DFT results

formula & space group & method & electron affinity (EA) of a single layer [eV] & vertical distance between the top and bottom atoms of a layer [Å] & layer strain upon isolation from the bulk [%] & layer-to-layer distance in the crystal [Å] & minimum interatomic separation between neighbouring layers [Å] \\
\hline
monoclinic NiPd₂Se₆ & C2/m & r2SCAN+rVV10 & 4.98 & 2.71 & -0.5 & 5.54 & 3.51 \\